compound	space group	functional	remark	theoretical bandgap [eV]
Ba4Ca2NdAgHf8O24	Pm	HSE06	4f levels left out	5.47